DFT results

When Ta3V2Mo4 (#164) is calculated with hybrid DFT (HSE06) (remark: doubtful), the density of states within about 0.2 eV of the Fermi level is 0.704 states/eV per atom. We ran DFT-LDA on Hf2NbSe2Te4 (#156) and found that its density of states within about 0.2 eV of the Fermi level is 0.404 states/eV per atom. When Ca2HfVSb4 (#10) is calculated with DFT (r2SCAN), the density of states within about 0.2 eV of the Fermi level is 0.434 states/eV per atom, the spin polarisation near the Fermi level is 49.96 % and the largest spin moment on one atom is 2.169 μB. When NbCuNi6 (#65) is calculated with r2SCAN+SOC, the density of states within about 0.2 eV of the Fermi level is 1.038 states/eV per atom. We ran rMS-RPBEl on GaCoF6 (#148) (remark: doubtful: the average over energy may be far from the value at the Fermi level itself, and can even change the other way) and found that its density of states within about 0.2 eV of the Fermi level is 0.636 states/eV per atom. We ran r2SCAN-L on IrPtGe2Si2 (#166) (on the lattice of IrNiGe2Si2) and found that its density of states within about 0.2 eV of the Fermi level is 0.199 states/eV per atom. We ran DFT (PBEsol) on MnFe3Se4 (#111) and found that its density of states within about 0.2 eV of the Fermi level is 1.077 states/eV per atom, its spin polarisation near the Fermi level is -35.61 % and its largest spin moment on one atom is 2.292 μB. When Mo5Cr (#12) is calculated with r2SCAN+rVV10, the density of states within about 0.2 eV of the Fermi level is 0.577 states/eV per atom. When Ca2Pd2Au3 (#12) is calculated with DFT (PBEsol), the density of states within about 0.2 eV of the Fermi level is 0.345 states/eV per atom, the shear modulus (Hill average) is 30.64 GPa, the Young's modulus (Hill average) is 83.01 GPa, the Poisson's ratio (Hill average) is 0.355, the longitudinal speed of sound in a polycrystal is 3.578 km/s and the transverse speed of sound in a polycrystal is 1.697 km/s. We ran hybrid DFT (HSE06) on Co2Ag3Cu3 (Amm2) (+3% shear strain between [010] and [001]) and found that its density of states within about 0.2 eV of the Fermi level is 0.201 states/eV per atom, its spin polarisation near the Fermi level is 4.44 % and its largest spin moment on one atom is 2.243 μB. When CdIr2Sn2 (#164) (+2% biaxial strain in the (0001) plane) is calculated with DFT (PBEsol), the density of states within about 0.2 eV of the Fermi level is 0.493 states/eV per atom, the energy relative to the unstrained cell is 8.112 meV/atom and the mean in-plane stress, positive in tension is 3.383 GPa. We ran HSE12s on the (010) surface of Sc6Te3SeS2 (C2/m) (11.6 Å film) and found that its density of states within about 0.2 eV of the Fermi level is 0.408 states/eV per atom. We ran DFT (PBEsol) on IrNiPd4 (#38) (+0.75% biaxial strain in the (001) plane) and found that its density of states within about 0.2 eV of the Fermi level is 1.873 states/eV per atom, its spin polarisation near the Fermi level is -32.71 %, its largest spin moment on one atom is 0.880 μB, its energy relative to the unstrained cell is 1.614 meV/atom and its mean in-plane stress, positive in tension is 2.562 GPa. We ran N12 on the (010) surface of Zr4Co (Ibam) (12.6 Å film) and found that its density of states within about 0.2 eV of the Fermi level is 1.322 states/eV per atom. When CuSiSO2 (#26) (at 4 GPa) is calculated with rVV10, the density of states within about 0.2 eV of the Fermi level is 0.344 states/eV per atom, the spin polarisation near the Fermi level is -50.08 % and the largest spin moment on one atom is 0.226 μB. We ran vdW-DF3-opt1 on ordered Ta0.5Nb0.5As0.5P0.5 (#25) and found that its density of states within about 0.2 eV of the Fermi level is 0.098 states/eV per atom. We ran DFT (PBEsol) on Ti4RuCo4Ni (P4/mmm) and found that its density of states within about 0.2 eV of the Fermi level is 0.974 states/eV per atom. When PtIn2SnO6 (#146) is calculated with MGGAC (remark: doubtful: the average over energy may be far from the value at the Fermi level itself, and can even change the other way), the density of states within about 0.2 eV of the Fermi level is 0.435 states/eV per atom. We ran PBEsol+SOC on TaW2ReP4 (P-6m2) and found that its density of states within about 0.2 eV of the Fermi level is 0.468 states/eV per atom. When RuGe (C2/m) is calculated with optPBE-vdW, the density of states within about 0.2 eV of the Fermi level is 0.692 states/eV per atom. We ran DFT (PBEsol) on Li5RhO4 (#12) and found that its density of states within about 0.2 eV of the Fermi level is 0.469 states/eV per atom, its spin polarisation near the Fermi level is -99.83 % and its largest spin moment on one atom is 1.258 μB. When SrSc2In3 (P4/mmm) (on the lattice of CaSc2In3) is calculated with vdW-DF-cx, the density of states within about 0.2 eV of the Fermi level is 0.697 states/eV per atom. When La2CuSi2 (C2/m) is calculated with DFT (PBEsol), the density of states within about 0.2 eV of the Fermi level is 0.618 states/eV per atom. We ran vdW-DF2 on Hf2TiC3 (I4/mmm) and found that its density of states within about 0.2 eV of the Fermi level is 0.142 states/eV per atom. When Hf2ZnCu (#123) is calculated with WC, the density of states within about 0.2 eV of the Fermi level is 1.027 states/eV per atom and the mean Fermi velocity is 2.332 10⁵ m/s. When the (11-20) NiCu3Al3 surface (#160) (6.7 Å film) is calculated with HSEsol, the density of states within about 0.2 eV of the Fermi level is 0.313 states/eV per atom. We ran hybrid DFT (HSE06) on CsCl-type LiPd (#221) (+2% biaxial strain in the (111) plane) and found that its density of states within about 0.2 eV of the Fermi level is 0.165 states/eV per atom, its mean Fermi velocity is 13.79 10⁵ m/s, its energy relative to the unstrained cell is 4.025 meV/atom and its mean in-plane stress, positive in tension is 2.567 GPa. We ran hybrid DFT (HSE06) on Ca2Ir4ZnGe3 (#115) and found that its density of states within about 0.2 eV of the Fermi level is 0.270 states/eV per atom. When Zr2Ir (#140) is calculated with AM05, the density of states within about 0.2 eV of the Fermi level is 1.189 states/eV per atom. When FeCo3 (#187) is calculated with DFT (PBEsol), the density of states within about 0.2 eV of the Fermi level is 1.139 states/eV per atom, the mean Fermi velocity is 2.524 10⁵ m/s, the spin polarisation near the Fermi level is -32.23 % and the largest spin moment on one atom is 2.134 μB. We ran rev-vdW-DF2 on In3AuAl3Ge2 (#189) (+2.4% biaxial strain in the (10-10) plane) and found that its density of states within about 0.2 eV of the Fermi level is 0.408 states/eV per atom. When La2Rh4CoBi3 (P-4m2) is calculated with HISS, the density of states within about 0.2 eV of the Fermi level is 0.389 states/eV per atom and the largest spin moment on one atom is 2.118 μB.